Simulation summary

formula  symmetry  method  result
GaBP2  P3m1  GGA-PBEsol  298.15 K entropy 75.44 J/(mol K)
ScAuSi  F-43m  GGA-PBEsol  lowest ω_opt(Γ) (< 0 if imaginary) 220.1 cm⁻¹; mean linear thermal expansivity at room temperature 9.104 ppm/K; thermodynamic Grüneisen parameter γ_th at room temperature 1.632; C_p at room temperature 69.36 J/(mol K); 298.15 K entropy 91.17 J/(mol K)